At the DFT (r2SCAN) level, Sr4InO5 (No. 79) shows a unscreened plasma energy of free electrons of 1.80 eV, a least unscreened plasma energy over polarisations of 0.62 eV, a lowest plasmon of 1.50 eV, an interband onset of 3.01 eV, a width of clear window above plasmon of 1.51 eV and a sunlight absorbed by an opaque piece of 79 %.

According to r2SCAN+rVV10, Y3Bi2Te (Immm) has a colour CIELAB (L*) of 67, a colour CIELAB (a*) of -1, a colour CIELAB (b*) of -2 and a colour CIELAB (C*) of 2.